DFT results

Within PBEsol, orthorhombic LaNb2Ir2 (Fmmm, no. 69) is found to have a near-Fermi-level density of states (DOS, window half-width ≈ 0.4 eV) of 0.694 states/eV per atom and a highest zone-center phonon frequency of the computed cell of 284.0 cm^-1. orthorhombic La3NiRh2In2Sn (Amm2, no. 38) was studied in r2SCAN, where its C_abs/V of a small sphere in water (400–700 nm) equals 15 μm²/μm³ and its C_abs/V of a small sphere in water (700–1350 nm) equals 5.0 μm²/μm³. Within r2SCAN+U, orthorhombic Mn2O3Br (Pnma, no. 62) is found to have a Vzz(Br) of 21.6 ×10²¹ V/m², an asymmetry parameter of the electric field gradient at Br of 0.04, a modulus of the bromine nuclear quadrupole coupling e²Qq/h of 161 MHz and a maximum bromine nuclear quadrupole resonance (NQR) frequency of 80.7 MHz. Within r2SCAN+rVV10, cubic Cs2YInI6 (Fm-3m, no. 225) is found to have an electron band mass of 0.99 mₑ. Within r2SCAN, tetragonal Hf5Rh3 (P4/mmm, no. 123) (remark: metallic, and in good metals electrons carry most of the heat) is found to have a B/G of 2.83, a longitudinal sound velocity of 4.21 km/s, a shear sound velocity of 2.06 km/s, an average speed of sound of 2.32 km/s, a ΘD of 262 K and a lower limit of lattice thermal conductivity of 0.67 W/m-K. Within r2SCAN, VAlB4 (Immm) is found to have a Vzz(V) of -0.91 ×10²¹ V/m², an asymmetry parameter of the electric field gradient at V of 0.91, a modulus of the vanadium nuclear quadrupole coupling e²Qq/h of 1.14 MHz, a maximum vanadium nuclear quadrupole resonance (NQR) frequency of 0.223 MHz, a Vzz(Al) of 0.77 ×10²¹ V/m² and an asymmetry parameter of the electric field gradient at Al of 0.30. Within r2SCAN, monoclinic CaPt2Sn2 (P21/m, no. 11) is found to have a plasma energy ħω_p of 4.35 eV, a Fermi velocity vF (rms) of 6.54 ×10⁵ m/s, a ρλ of 17.9 ×10⁻¹⁶ Ω m², a minimum plasma frequency of 3.11 eV, a largest principal plasma frequency of 5.20 eV and a ρ × λ (best axis) of 12.4 ×10⁻¹⁶ Ω m². Within r2SCAN+rVV10, triclinic RbCu2ZrCl8 (P-1, no. 2) is found to have an E_above_hull of 40 meV/atom, a crystal binding energy relative to isolated atoms of 3.73 eV/atom and a ρ_calc of 3.08 g/cm3.